We ran r2SCAN+rVV10 shifted to the HSE06 gap on H4B2O4 (P21/c, No. 14) and found that its refractive index at long wavelengths is 1.56, its electronic permittivity is 2.44, its refractive index at 589 nm is 1.57, its birefringence at long wavelengths is 0.139, its birefringence at 589 nm is 0.139 and its Abbe number is 63.

We ran PET-OMat-S (machine-learned potential) on TiVSi2 (Pmc21) and found that its lowest optical phonon at the zone centre (negative if imaginary) is 161.5 cm⁻¹.

We ran DFT-r2SCAN on NiV2S4 (C2/m, No. 12) and found that its net magnetic moment is 0.29 μB/atom.

When Sr2AgZrSe5 (Cmc21, No. 36) is calculated with r2SCAN+rVV10, the volume is 25.6 Å³/atom.